| compound | space group | method | result |
|---|---|---|---|
| SnSb2Se2Te2 | #160 | DFT-LDA | unit cell volume (hexagonal axes, 21 atoms) 592.4 Å³ |
| LaYPtPd | #38 | AM05 | unit cell volume (Z = 2) 183.8 Å³; volume per atom 22.97 Å³ |